{"formula": "Zn₅Ni₂₄FeO₃₀", "sg": "No. 12", "xc": "r2SCAN+U", "volume of the unit cell (120 atoms) [Å³]": 1114}
{"formula": "Zr3N2", "sg": "R-3c", "xc": "PBE", "volume of the unit cell (hexagonal axes, 30 atoms) [Å³]": 438.0}
{"formula": "titanium monosilicide", "sg": "No. 65", "xc": "LDA", "volume of the unit cell [Å³]": 55.21, "number of atoms in the cell": 4}
{"formula": "zinc-blende GaSb", "sg": "F-43m", "xc": "PBE", "volume of the unit cell [Å³]": 243.4, "number of atoms in the cell": 8}